We ran r2SCAN+D3(BJ) on rhombohedral Mg₂HgZn₂O₅ (space group R3m) and found that its unit cell volume (hexagonal axes) is 378.2 Å³ and its number of atoms in the cell is 30.

When monoclinic Cs₂YbBrCl₃ (space group C2/m) is calculated with MACE-MPA-0 (machine-learned potential), the cell volume (14 atoms) is 545.8 Å³.

We ran HSE06 on orthorhombic Li₂GeO₃ (lithium metagermanate) (space group P2₁2₁2₁) and found that its unit cell volume is 266.1 Å³ and its number of atoms in the cell is 24.

When Cs3Au3Bi2 (space group P21/m) is calculated with r2SCAN, the unit cell volume is 666.6 Å³, the number of formula units Z is 2 and the volume per atom is 41.66 Å³.

We ran PET-OMat-S (machine-learned potential) on PbSi2 (space group C2/m) and found that its unit cell volume (Z = 4) is 316.5 Å³.

When CsK5H4F2 (space group C2/m) is calculated with PBEsol, the conventional cell volume is 526.3 Å³ and the number of formula units Z is 2.

When monoclinic ScGaO₃ (space group C2/c) is calculated with r2SCAN, the unit cell volume (40 atoms) is 470.1 Å³ and the volume per atom is 11.75 Å³.

When rhombohedral Ca₂SeCl₂ (space group R3̄m) is calculated with r2SCAN+rVV10, the volume of the conventional unit cell (hexagonal axes) is 403.4 Å³ and the number of formula units Z is 3.

We ran r2SCAN+U on triclinic Li₂VF₅·H₂O (space group P1̄) and found that its unit cell volume is 219.1 Å³ and its number of atoms in the cell is 22.

We ran PBE+D3(BJ) on β-molybdenum ditelluride and found that its volume of the conventional unit cell (12 atoms) is 291.0 Å³.

We ran PBEsol on SrZnO2 (space group R-3m) and found that its volume of the conventional unit cell (hexagonal axes, 12 atoms) is 222.9 Å³ and its volume per atom is 18.57 Å³.

When tetragonal Li₃NiO₄ (space group P4₁2₁2) is calculated with r2SCAN+U, the volume of the conventional unit cell is 513.9 Å³ and the number of formula units Z is 8.